Computed values

Within r2SCAN+rVV10, TlAgCdCl6 (space group P-31c, No. 163) is found to have a shortest Tl–Cl distance of 2.61 Å, a shortest Cd–Cl distance of 2.63 Å and a shortest Ag–Cl distance of 2.72 Å.
Within r2SCAN+rVV10, Ir2WTe6 (space group R3m, No. 160) is found to have a magnetization M of 0.00 μB/atom.
Within r2SCAN+U, Fe13O15 (space group P-1, No. 2) is found to have a ∂Eg/∂p of -13.3 meV/GPa, a computed slope of Eg versus the natural logarithm of volume of 2.04 eV, a computed aV (lowest direct gap) of 1.80 eV, a volume dependence of the magnetic moment, ∂ln m/∂ln V of 0.09 and a K of 153 GPa.
Na5Al(PO4)2F2 (space group P-3) was studied in r²SCAN, where its number of electrons in occupied 2p states per F atom equals 5.7 and its occupied F 2p band center relative to the valence band maximum equals -3.63 eV.
Measurements on BeSe (F-43m) find a band gap of 4.0 eV. Within TPSSh, wurtzite beryllium selenide is found to have a computed electronic band gap of 3.96 eV.
Within r²SCAN, Y3Ga5TiO14 (space group P321, No. 150) is found to have a r2SCAN band gap before spin-orbit correction of 3.68 eV.
Within HSE06, PdTe2Se (space group P-1, No. 2) is found to have a computed electronic band gap of 0.00 eV.
YbNiSn (space group Pnma) was studied in r²SCAN, where its C44 equals 37.6 GPa, its C55 equals 26.8 GPa and its C66 equals 39.0 GPa.